Zr2TaC2 (zirconium tantalum carbide) (C2/c)
functional: r²SCAN
colour CIELAB (L*): 73
colour CIELAB (a*): 2
colour CIELAB (b*): 4
colour CIELAB (C*): 4

germanium triphosphide (R-3m)
functional: r²SCAN
colour CIELAB (L*): 69
colour CIELAB (a*): 0.00
colour CIELAB (b*): -6
colour CIELAB (C*): 6

Mg7Cu (P-6m2)
functional: r²SCAN
colour CIELAB (L*): 96
colour CIELAB (a*): 0.00
colour CIELAB (b*): 0.00
colour CIELAB (C*): 0.00

Zr2BeAs (zirconium beryllium arsenide) (P2_1/m)
functional: r²SCAN
colour CIELAB (L*): 72
colour CIELAB (a*): 1
colour CIELAB (b*): 2
colour CIELAB (C*): 2

Nb2IrTe6 (C2/m)
functional: r²SCAN+rVV10
colour CIELAB (L*): 66
colour CIELAB (a*): 1
colour CIELAB (b*): -5
colour CIELAB (C*): 5

SrPd3Te (strontium palladium telluride) (I4mm)
functional: r²SCAN
colour CIELAB (L*): 74
colour CIELAB (a*): -2
colour CIELAB (b*): 4
colour CIELAB (C*): 4

Ca2MgPd3Sb4 (calcium magnesium palladium antimonide) (P-4m2)
functional: r²SCAN
colour CIELAB (L*): 65
colour CIELAB (a*): 0.00
colour CIELAB (b*): -5
colour CIELAB (C*): 5

NbMn2B4 (niobium manganese boride) (Immm)
functional: r²SCAN
colour CIELAB (L*): 78
colour CIELAB (a*): 1
colour CIELAB (b*): 4
colour CIELAB (C*): 4

intermetallic LaAg3Ga2 (Cmmm)
functional: r²SCAN
colour CIELAB (L*): 81
colour CIELAB (a*): -2
colour CIELAB (b*): 6
colour CIELAB (C*): 6

Sc2IrPd3Ge4 (scandium iridium palladium germanide) (P-4m2)
functional: r²SCAN
colour CIELAB (L*): 79
colour CIELAB (a*): 0.00
colour CIELAB (b*): 5
colour CIELAB (C*): 5

intermetallic CaMg6Cu6 (Immm)
functional: r²SCAN
colour CIELAB (L*): 91
colour CIELAB (a*): -1
colour CIELAB (b*): 14
colour CIELAB (C*): 14

intermetallic Y2NiRh3 (R-3m)
functional: r²SCAN
colour CIELAB (L*): 81
colour CIELAB (a*): 1
colour CIELAB (b*): -1
colour CIELAB (C*): 1

ScPdGa3 (Pm-3m)
functional: r²SCAN
colour CIELAB (L*): 78
colour CIELAB (a*): 1
colour CIELAB (b*): 0.00
colour CIELAB (C*): 1

La6CoSn2 (Fm-3m)
functional: r²SCAN
colour CIELAB (L*): 73
colour CIELAB (a*): 8
colour CIELAB (b*): -7
colour CIELAB (C*): 10

BaPd3Au2 (P6/mmm)
functional: r²SCAN
colour CIELAB (L*): 77
colour CIELAB (a*): 3
colour CIELAB (b*): -2
colour CIELAB (C*): 3

ordered Ba0.5Sr0.5Au2 (Immm)
functional: r²SCAN
colour CIELAB (L*): 74
colour CIELAB (a*): -7
colour CIELAB (b*): 9
colour CIELAB (C*): 12